| Formula | Space group | System | Functional | Remark | Result | measured |
|---|---|---|---|---|---|---|
| CaNbN2 | R-3m | - | r2SCAN | - | resistivity times mean free path along worst axis 20.1 ×10⁻¹⁶ Ω m² | - |
| tetragonal CsCuGeSe3 | P4cc, No. 103 | - | HSE06 | - | computed least direct gap 2.26 eV; density 4.25 g/cm³; energy above competing phases 17 meV/atom | - |
| orthorhombic potassium calcium bromide | Cmcm, No. 63 | (001) plane strained biaxially by -1.5% | HSE06+BSE | - | binding energy of the lowest direct exciton 0.785 eV; energy of the lowest bright exciton 4.917 eV; refractive index at 589 nm with excitons 1.915 | - |
| Ba(N3)Cl | P21/m | - | r2SCAN | - | mean phonon frequency (Ba) 90 cm-1; mean phonon frequency (N) 632 cm-1; mean phonon frequency (Cl) 150 cm-1 | - |
| orthorhombic ZrGe2(010) covered by orthorhombic Fe3Al2Si4(010) | - | - | r2SCAN+rVV10 | - | work of separation 3.08 J/m²; shortest distance across 2.38 Å; contact potential 0.27 eV | - |
| tetragonal Fe2IrZn | P4/mmm, No. 123 | - | r2SCAN + SOC | - | orbital moments (spins along c, Fe) 0.078 μB | - |
| α-ZrSi | Pnma | - | r2SCAN | - | resistivity at 300 K 20.0 μΩ cm | resistivity = 49.4 μΩ cm (B27) |
| Ti2CdAu | P21/m | 4 + 4 superlattice | rMS-RPBEl | doubtful: it includes the strain energy of another functional's geometry | formation energy -0.27 eV per atom | - |
| tetragonal LiCd2GaSe4 | I-4, No. 82 | - | r2SCAN+rVV10 | - | energy above hull 2 meV/atom; cohesive energy 3.15 eV/atom; density 5.05 g/cm³ | - |
| tetragonal YRu2P2 | I4/mmm, No. 139 | - | AM05 | - | density of states within about 0.2 eV of the Fermi level 0.386 states/eV per atom | - |
| SrGe2P2 | P42mc | Se on P's site | HSE06 | - | transition level above valence band (+1/0) 1.11 eV; transition level below conduction band (+1/0) 0.01 eV | - |
| rhombohedral Y8PSe4S3 | R-3m, No. 166 | - | r2SCAN | - | wavelength (dip in reflectance) 430 nm; reflectance (dip in reflectance) 12 % | - |
| tetragonal B3N2P | I-4m2, No. 119 | at p = 3 GPa | PET-MAD-S 1.6 (machine-learned potential) | - | lowest optical phonon at the zone centre (negative if imaginary) 375.9 cm⁻¹ | - |
| tetragonal FeVAsO6 | P4_2nm, No. 102 | temperature: 600 K | r2SCAN+U | - | cubic forces at classical thermal displacements percent of harmonic 18; four phonon percent of heat carrying phonons scattering 9; tunnelling percent of conductivity 17 | - |
| UO | Fm-3m | - | r2SCAN+D3 | - | net magnetic moment 1.06 μB per atom | - |
| rhombohedral Ti3Ni4 | R-3, No. 148 | tantalum-on-nickel substitution (14-fold site), 1/16 substitution | MS-PBEl | - | density of states within about 0.4 eV of the Fermi level 0.931 states/eV per atom | - |